SrGeOS (Pbcm) by DFT-r2SCAN → mean Bader effective charge Q$_B$ of Sr 1.56 e, mean Bader effective charge Q$_B$ of Ge 1.08 e, mean Bader effective charge Q$_B$ of O -1.36 e, mean Bader effective charge Q$_B$ of S -1.28 e
monolayer HfS2 on Ir(111) by r2SCAN+rVV10 → work per unit area to rigidly separate the interface 1.25 J/m2, interlayer distance 2.21 Å, work function Φ of the contact 5.60 eV, vacuum-level shift ΔE$_{vac}$ upon sheet adsorption -0.358 eV
LiNbO$_2$ (P6$_3$/mmc), at a temperature of 600 K by DFT-r2SCAN → phonon frequency below which 50% of the heat is carried 185 cm-1, phonon frequency below which 90% of the heat is carried 332 cm-1
tetragonal BaSe$_3$ (101)/orthorhombic GeS (100) stack, coincidence cell 2 by r2SCAN+rVV10 → interfacial work of separation 0.393 J/m2, shortest film–substrate distance 2.97 Å, interface dipole potential -0.0941 eV
P-31m SrSb2O6(10-11) on C2/c Ta2O5(100) by r2SCAN+rVV10 with HSE06 band edges → valence band offset ΔE$_v$ (positive if lower in Ta$_2$O$_5$) -0.73 eV, conduction band offset ΔE$_c$ (positive if lower in Ta$_2$O$_5$) -0.56 eV
BaUZrO$_6$ (P$\bar{3}$1c) by DFT-r2SCAN → EFG V$_{zz}$ (Zr) 3.85 ×10²¹ V/m², (V$_{xx}$ − V$_{yy}$)/V$_{zz}$ at the Zr site 0.00, Zr quadrupolar coupling constant C$_Q$ (absolute value) 16.4 MHz, Zr NQR frequency ν$_{NQR}$ (highest line) 4.92 MHz, EFG V$_{zz}$ (O) 1.04 ×10²¹ V/m², (V$_{xx}$ − V$_{yy}$)/V$_{zz}$ at the O site 0.52
FePtPaO6 (P-31c) by r2SCAN+U → Fe 3d electron count per atom (filled states) 5.6, band center ε_3d − E$_{VBM}$ of occupied Fe states -6.18 eV, Pt 5d electron count per atom (filled states) 7.6, band center ε_5d − E$_{VBM}$ of occupied Pt states -3.96 eV, Pa 6d electron count per atom (filled states) 1.5, band center ε_6d − E$_{VBM}$ of occupied Pa states -4.08 eV
GaSF (P3m1) by r2SCAN+rVV10 shifted to the HSE06 gap → refractive index at 589 nm (E ⊥ c) 2.13, refractive index n$_c$ at 589 nm 1.82